Formula; Symmetry; Functional; Remark; Result
NbTa3C4; P4/mmm; LDA+SOC; doubtful: it includes the strain energy of another functional's geometry; enthalpy of formation -0.63 eV atom⁻¹
Au5Mg4LiGe5; Imm2; r2SCAN; -; net spin moment 0.00 μB per atom